First-principles data

## Cs4SnTe3 (R3m)
r²SCAN+rVV10 results
net magnetic moment: 0.00 μB per atom

## MgB2O3F(OH) (P21/c)
HSE06+D3 results
calculated least direct gap: 7.79 eV
density: 3.19 g/cm³
energy above competing phases: 59 meV/atom

## tetragonal CuNbPtRu (No. 99)
r2SCAN results
volume: 14.7 Å³ per atom

## 1T-platinum(IV) selenide (No. 164), two-dimensional (2D) nanosheet, 2 layers thick
PBE+D3(BJ) results
cleavage energy: 0.70 J/m²

## Cs2KAsO4 (Imm2)
r2SCAN results
density: 4.00 g/cm³
energy above competing phases: 49 meV/atom
cohesive energy: 3.88 eV/atom

## tetragonal InN2Sc (No. 123)
r2SCAN results
shear modulus (Hill average): 126.5 GPa
Young's modulus (Hill average): 312.8 GPa
elastic constant C11: 395.8 GPa
elastic constant C12: 75.77 GPa
elastic constant C13: 130.6 GPa

## AlZrCSi (P4/mmm)
PBE results
calculated band gap: 0.00 eV

## trigonal B3Cu2S4 (No. 164)
PBE results
net magnetic moment: 0.00 μB per atom

## cubic Ir3Lu (No. 221)
r2SCAN results
formation energy: -0.55 eV per atom

## tetragonal Mn6NZn2 (No. 139)
r2SCAN results
remark: the magnetic order is undecided
largest atomic moment: 3.34 μB
magnetisation: 0.71 T
size of the spin polarisation at Fermi level: 12 %
lead of parallel spins over the best other order: -109 meV per magnetic atom

## CdZnSSe (P3m1), -0.8% uniaxial strain along [0001]
Stillinger-Weber (force field) results
lowest optical phonon at the zone centre (negative if imaginary): 93.86 cm⁻¹

## hexagonal lanthanum oxysulphide, (0001) in-plane biaxial strain of +4.5%
PBE results
calculated band gap: 3.14 eV

## trigonal O4PbV (No. 147)
r2SCAN results
density: 5.55 g/cm³
cohesive energy: 5.06 eV/atom

## hexagonal NTi2Y (No. 194), cell parameters taken from Ti2InN
PBE results
density of states within about 0.2 eV of the Fermi level: 1.050 states/eV per atom

## gallium mononitride (GaN), (0001) in-plane biaxial strain of +0.75%
PBE results
hole mass (harmonic mean over directions): 0.373 m_e
energy relative to the unstrained cell: 1.641 meV/atom
mean in-plane stress, positive in tension: 2.916 GPa
expt.: unstrained GaN (wurtzite, P63mc): hole mass = 0.8 m_e (approximate)

## tetragonal FeLiTe2 (No. 122)
r²SCAN+rVV10 results
density: 4.58 g/cm³
energy above competing phases: 90 meV/atom
cohesive energy: 3.31 eV/atom